First-principles data

When TlTbS2 (R-3m, no. 166) is calculated with r2SCAN+rVV10, the mean on site force constant (Tl) is 27 N/m, the mean on site force constant (Tb) is 134 N/m and the mean on site force constant (S) is 91 N/m.
We ran r2SCAN on lithium strontium orthophosphate (P6_1, no. 169) and found that its mean on site force constant (Li) is 89 N/m, its mean on site force constant (Sr) is 111 N/m, its mean on site force constant (P) is 1023 N/m and its mean on site force constant (O) is 324 N/m.
When Na2Tl2B10O17 (C2/c, no. 15) is calculated with r2SCAN, the mean on site force constant (Na) is 49 N/m, the mean on site force constant (Tl) is 26 N/m, the mean on site force constant (B) is 613 N/m and the mean on site force constant (O) is 438 N/m.
We ran r2SCAN on Rb3MgH5 (I4/mcm) and found that its mean on site force constant (Rb) is 26 N/m, its mean on site force constant (Mg) is 137 N/m and its mean on site force constant (H) is 38 N/m.
We ran r2SCAN on BaPtRuO6 (P312, no. 149) and found that its mean on site force constant (Ba) is 69 N/m, its mean on site force constant (Pt) is 627 N/m, its mean on site force constant (Ru) is 499 N/m and its mean on site force constant (O) is 194 N/m.
We ran r2SCAN on Nb5Ge3 (I4/mcm, no. 140) and found that its mean on site force constant (Nb) is 191 N/m and its mean on site force constant (Ge) is 182 N/m.
We ran r2SCAN on InSiP3 (Pnma, no. 62) and found that its mean on site force constant (In) is 95 N/m, its mean on site force constant (Si) is 231 N/m and its mean on site force constant (P) is 185 N/m.
We ran r2SCAN on ZrTi3N (Pm-3m, no. 221) and found that its mean on site force constant (Zr) is 154 N/m, its mean on site force constant (Ti) is 140 N/m and its mean on site force constant (N) is 197 N/m.
We ran r2SCAN on Hf3Cu4Si2 (P-62m, no. 189) and found that its mean on site force constant (Hf) is 179 N/m, its mean on site force constant (Cu) is 121 N/m and its mean on site force constant (Si) is 197 N/m.
We ran r2SCAN+U on AlCrSbO6 (P4_2nm, no. 102) and found that its mean on site force constant (Al) is 272 N/m, its mean on site force constant (Cr) is 430 N/m, its mean on site force constant (Sb) is 550 N/m and its mean on site force constant (O) is 263 N/m.
We ran r2SCAN+rVV10 on vanadia (C2/m, no. 12) and found that its mean on site force constant (V) is 621 N/m and its mean on site force constant (O) is 268 N/m.
When calcium cyanate (R3c, no. 161) is calculated with r2SCAN, the mean on site force constant (Ca) is 102 N/m, the mean on site force constant (C) is 861 N/m, the mean on site force constant (O) is 382 N/m and the mean on site force constant (N) is 614 N/m.